Simulation summary

crystal & space group & theory & ratio of bulk to shear moduli (K/G) & speed of sound (longitudinal) [km/s] & v$_t$ [km/s] & average sound velocity [km/s] & Θ$_D$ [K] & lower limit of lattice thermal conductivity [W/(m K)] \\
\hline
NiPtSnO$_6$ & P4$_2$nm, no. 102 & r²SCAN+U & 2.26 & 5.70 & 3.00 & 3.36 & 449 & 1.3 \\